Calculated properties

PuLaBaO₆ (space group P-31c, trigonal) by r2SCAN+U → m(Pu) 1.25 μB, m(O) -0.08 μB
Sn₂Sc₂Y₂O (space group I4/mmm, tetragonal) by r²SCAN → m(Y) 0.16 μB, m(Sc) 0.16 μB, m(Sn) -0.04 μB